CsCl-type LiAg was studied in r²SCAN, where its reflectivity at 450 nm equals 87 %, its reflectivity at 550 nm equals 90 %, its reflectivity at 633 nm equals 90 % and its reflectivity at 650 nm equals 90 %.